Simulation summary

| compound | symmetry | case | measured | theory | remark | result |
|---|---|---|---|---|---|---|
| tetragonal Ca<sub>5</sub>Pd<sub>4</sub>Pt | P4/mmm, no. 123 | - | - | DFT-r2SCAN | - | DOS at the Fermi level (SOC included) 0.29 per eV per atom |
| triclinic AgCr(PO<sub>4</sub>)<sub>2</sub> | P-1, no. 2 | evaluated at temperature T = 600 K | - | r2SCAN+U | - | phononic part of the thermal conductivity 3.0 W/m·K; isotopically pure κ<sub>ph</sub> 3.0 W/m·K; phonon thermal conductivity for a grain size of 100 nm 2.6 W/m·K; phononic thermal diffusivity 1.0 mm²/s; C<sub>V</sub> per unit volume 2.96 MJ/(m³ K); anharmonic phonon linewidth as a percentage of phonon frequency (weighted by heat capacity) 3.6 |
| EuPuF6 | R-3m | - | - | r2SCAN+U | - | spectral width of the hyperbolic regime 0.00 eV; interband ε<sub>2</sub> averaged over 800–2500 nm 0.14 |
| monoclinic MgRhAl<sub>11</sub> | C2/m, no. 12 | - | - | DFT-r2SCAN | - | D(E<sub>F</sub>) 0.38 per eV per atom |
| 3C-SiC | F-43m | +1% biaxial strain in the (111) plane | unstrained SiC (zincblende, F-43m): electron mass 0.31 m_e | GLLB-SC | - | CBM effective mass 0.30 m_0 |
| CsMnO4 | Pnma | - | - | r2SCAN+rVV10 | - | formation energy per atom -1.6 eV/atom |
| orthorhombic Ba<sub>2</sub>Si<sub>5</sub>N<sub>8</sub> | Pmn2<sub>1</sub>, no. 31 | native N interstitial (N<sub>i</sub>), growth conditions giving the lowest defect formation energy | - | r2SCAN with HSE06 band edges | - | formation energy (E<sub>F</sub> = E<sub>g</sub>/2) 4.21 eV |
| trigonal Hg<sub>4</sub>Sn<sub>3</sub>PbS<sub>4</sub> | P3m1, no. 156 | - | - | rev-vdW-DF2 | doubtful: the gap is so narrow that the bands may be inverted | CBM effective mass 0.22 m_0 |
| monoclinic C<sub>12</sub>H<sub>14</sub>BiBr<sub>5</sub>N<sub>2</sub> | P2<sub>1</sub>, no. 4 | - | - | r2SCAN+rVV10 | - | shortest H–C distance 1.08 Å; shortest N–C distance 1.34 Å; nearest-neighbour spacing d(C–C) 1.37 Å; shortest H–Br distance 2.62 Å; shortest Bi–Br distance 2.83 Å |
| hexagonal Li3P | P63/mmc | at 12 GPa | - | DFT-PBEsol | - | frequency of the lowest Γ-point optical mode (negative values denote imaginary frequencies) 137.3 cm^-1 |
| (OF2)(SF6) | P1 | - | - | r2SCAN+rVV10 | - | formation energy per atom -1.4 eV/atom |
| tetragonal Sn<sub>2</sub>O(SO<sub>4</sub>) | P-42<sub>1</sub>c, no. 114 | native O interstitial (O<sub>i</sub>) | - | DFT-HSE06 | - | charge-state transition level (0/2−) referenced to the VBM 2.38 eV; charge-state transition level (0/2−) under the CBM 2.22 eV |
| Ag2Ga2SeS3 | C2 | S vacancy, site 4c at 0.25 0.23 0.29 | - | r2SCAN with HSE06 band edges | - | E<sub>ZPL</sub> (hole capture, initial charge -1) 1.64 eV; reorganization energy for hole capture by the q = -1 defect 0.26 eV; mean phonon energy of the q → q + 1 hole-capture transition with q = -1 24 meV; Huang–Rhys factor S (lower bound, hole capture, q = -1) 10.8; classical barrier for nonradiative hole capture in charge state -1 1.79 eV; peak photon energy emitted if hole capture by the -1 charge state is radiative 1.37 eV |
| triclinic SrB<sub>2</sub>O(OH)<sub>6</sub>·2H<sub>2</sub>O | P-1, no. 2 | - | - | r2SCAN+SOC | - | magnitude of the valence-band spin splitting 0.00 meV; k-linear spin-splitting coefficient of the valence band 0.00 eV Å; magnitude of the conduction-band spin splitting 0.00 meV; k-linear conduction-band spin-splitting coefficient 0.00 eV Å |
| Ag2GaAlTe4 | I-4 | - | - | HSE06+SOC | - | intrinsic a-axis thermopower at 900 K -409 μV K⁻¹; Seebeck tensor component S<sub>cc</sub> at 900 K without doping -349 μV K⁻¹ |
| monoclinic SnNbF<sub>6</sub> | C2/m, no. 12 | - | - | DFT-r2SCAN | - | electric field gradient V<sub>zz</sub> at Sn 2.45 ×10²¹ V/m²; EFG asymmetry parameter η at the Sn site 0.89; electric field gradient V<sub>zz</sub> at Nb -12.5 ×10²¹ V/m²; EFG asymmetry parameter η at the Nb site 0.49; Nb quadrupolar coupling constant C<sub>Q</sub> (absolute value) 96.6 MHz; highest pure quadrupole resonance frequency of niobium 15.8 MHz |
| HfZrPd4Zn2 | P4/mmm | - | - | DFT-r2SCAN | - | real part of the dielectric function at 633 nm -0.32; imaginary part of the dielectric constant at a wavelength of 633 nm 6.5 |
| orthorhombic Pt<sub>3</sub>Mg | Cmmm, no. 65 | - | - | HSEsol+SOC | - | frequency of the lowest Γ-point optical mode (negative values denote imaginary frequencies) 84.54 cm^-1 |
| rhombohedral Y<sub>2</sub>Mn<sub>3</sub>S<sub>3</sub>Cl<sub>6</sub> | R-3c, no. 167 | - | - | DFT-r2SCAN | - | volume 28 A^3/atom |
| CF<sub>4</sub> phase II | - | +0.5% isotropic strain within the (001) plane | - | HSE06+D3 | - | computed lowest direct band-gap energy E<sub>dir</sub> 11.84 eV; strain-induced change in total energy -0.072 meV per atom; average in-plane normal stress (+ tensile, − compressive) 0.085 GPa |
| rhombohedral NaHgF<sub>3</sub> | R3c, no. 161 | - | - | DFT (LDA) | - | computed energy band gap 1.5 eV |
| (110)-oriented orthorhombic Mn<sub>2</sub>RhPt surface | Pmmm, no. 47 | - | - | DFT-r2SCAN | - | work function φ 4.7 eV |
| Ca2Rh5ZnP2 | P4/mbm | - | - | DFT-r2SCAN | - | interband ε<sub>2</sub> averaged over 800–2500 nm 33 |
| tetragonal Nb<sub>5</sub>W<sub>4</sub> | I4/mmm, no. 139 | -0.5% isotropic strain within the (001) plane | - | LAK | - | electronic density of states near the Fermi level (within about 0.2 eV) 0.787 states/eV per atom |